With HSE06+BSE, we obtain for trigonal FeC₆Sn₂N₆ (space group P3̄, #147) a lowest bright exciton energy of 4.168 eV and a BSE refractive index at 589 nm of 2.224. With G0W0+BSE, we obtain for monoclinic cobalt(III) chloride (space group C2/m, #12) a lowest bright exciton energy of 3.940 eV, a strong-absorption edge at α = 10 × 10⁴ cm⁻¹ of 3.946 eV, a R(589 nm) of 14.56 % and a 589 nm refractive index of 2.234.